First-principles data

Formula, Symmetry, Case, Method, Result
orthorhombic AlNOZn, "Pmc21, no. 26", -, HSE06, calculated band gap 3.44 eV
triclinic Br2CdCl2I2IrRb, "P1, no. 1", -, PBEsol, bulk modulus 14 GPa
cubic InPd3, "Pm-3m, no. 221", (111) in-plane biaxial strain of -1.5%, r2SCAN, lowest optical phonon at the zone centre (negative if imaginary) 119.6 cm⁻¹
P6/mmm TaB2(0001)/Fm-3m SrO(100), -, -, r2SCAN+rVV10, shortest distance across 2.05 Å; interface dipole 4.59 eV